Formula, Symmetry, Method, "Mean atomic volume at T = 300 K (r²SCAN, lattice vibrations included) [Å³/atom]"
ordered TiGe0.25Si0.75, #11, "r2SCAN, at 300 K with vibrations", 15.18